Sn3S2Se4 [P-3m1] | rVV10 | volume of the unit cell 232.7 Å³ | number of formula units Z 1
CSi7 [P-4m2] | PET-OMAD-S (machine-learned potential) | volume of the unit cell 137.9 Å³ | number of formula units Z 1